First-principles data

Q: What does r²SCAN give for La3Zr (space group I4/mmm)?
A: The ⟨ε_2^inter⟩ (800–2500 nm) is 64.

Task: estimate the r²SCAN result for KB3H8 (space group Cmcm).
Answer: electric field gradient V_zz at K 1.10 ×10²¹ V/m², K quadrupolar asymmetry parameter η_Q 0.70, absolute value of the nuclear quadrupole coupling constant of potassium 1.60 MHz and highest NQR transition frequency for K 0.864 MHz

Q: What does r2SCAN+rVV10 give for the chalcopyrite CuInTe2(101) surface (outermost layer Te, subsurface In, from the bulk band edges)?
A: The surface electron affinity χ is 4.38 eV.

Task: estimate the HSE result for Al on Ge's site in Be2SnGeP4 (space group I-4).
Answer: (0/1−) CTL above the VBM 0.04 eV and (0/1−) CTL below the CBM 1.59 eV

Q: What does r2SCAN+rVV10 give for Cs2Ac2NpSe6 (space group C2/m)?
A: The magnetization M is 0.00 Bohr magnetons per atom.

Q: What does HSE give for the juangodoyite Na2Cu(CO3)2(001) surface (outermost layer NaO, subsurface CO, from the bulk band edges)?
A: The surface electron affinity χ is 3.32 eV.

Q: What does HSE give for Ga substituting for Ge neighboring Al substituting for Ge in rutile GeO2 (space group P4_2/mnm)?
A: The (0/1−) CTL above the VBM is 0.24 eV, the (0/1−) CTL below the CBM is 3.50 eV, the (1−/2−) CTL above the VBM is 0.84 eV and the (1−/2−) CTL below the CBM is 2.89 eV.

Q: What does r²SCAN give for MgNi6Sb (space group Pmm2)?
A: The (ρλ)_max (worst transport axis) is 30.5 ×10⁻¹⁶ Ω m².

Q: What does r²SCAN give for Ca4Al6O12(SO4) (space group I-4) (remark: signs depend on the cell's orientation)?
A: The linear electrooptic coefficient r63 (electronic only) is 0.13 pm/V, the linear electrooptic coefficient r41 (electronic only) is 0.13 pm/V, the linear electrooptic coefficient r13 (electronic only) is -0.14 pm/V and the linear electrooptic coefficient r51 (electronic only) is -0.14 pm/V.

Q: What does GGA-PBEsol give for PbZn3S2Se2 (space group Cmm2)?
A: The mean clamped-ion dielectric constant is 8.339 and the orientationally averaged refractive index in the long-wavelength limit is 2.888.

Q: What does r2SCAN with HSE06's shift give for amorphous hafnium zirconium scandium oxynitride (Zr/(Hf+Zr+Sc) = 0.3, Sc/(Hf+Zr+Sc) = 0.09, N/(N+O) = 0.18) (remark: a learned potential made the glass)?
A: The theoretical Tauc gap energy E_T is 3.802 eV and the optical constant n at 633 nm is 2.277.

Task: estimate the r²SCAN result for amorphous hafnium silicon oxynitride (Si/(Hf+Si) = 0.41, N/(N+O) = 0.33) (remark: a learned potential made the glass).
Answer: low-frequency dielectric constant 14.385